Calculated properties

crystal  space group  theory  result
cubic IrRhZrSc  No. 216  r²SCAN  volume of the unit cell (Z = 4) 275.4 Å³
monoclinic AlLiAs2O7  No. 5  PET-OMat-S (machine-learned potential)  volume of the unit cell (Z = 2) 247.6 Å³